DFT (r2SCAN) gives a dilute solid solution of copper in Ti₃WC₄ (Cmmm) a heat of solution of Cu of 2.52 eV, a heat of solution of Cu at saturation of 2.52 eV, a change of volume by one atom of Cu of 8.9 Å³ and an excess of the heat at saturation over that from the element of 0.00 eV.
DFT (r2SCAN) gives a dilute Cu solute in Ta6Mo5Pt (Immm) a heat of solution of Cu of 0.60 eV, a heat of solution of Cu at saturation of 0.60 eV, a change of volume by one atom of Cu of -2.2 Å³ and an excess of the heat at saturation over that from the element of 0.00 eV.
DFT (r2SCAN) gives a dilute solid solution of copper in Zr₅Ta₄C₅N₄ (I4/mmm) a heat of solution of Cu of 1.66 eV, a heat of solution of Cu at saturation of 1.66 eV, a change of volume by one atom of Cu of 1.1 Å³ and an excess of the heat at saturation over that from the element of 0.00 eV.
DFT (r2SCAN) predicts that a dilute solid solution of copper in Ti₃TaNbC₄N (Cm) has a heat of solution of Cu of 2.99 eV, a heat of solution of Cu at saturation of 2.99 eV, a change of volume by one atom of Cu of 0.8 Å³ and an excess of the heat at saturation over that from the element of 0.00 eV.